DFT results

TiSnS4 (Imma, orthorhombic), (110) surface, film thickness 10.0 Å
functional: DFT (r2SCAN)
CBM depth below vacuum: 5.35 eV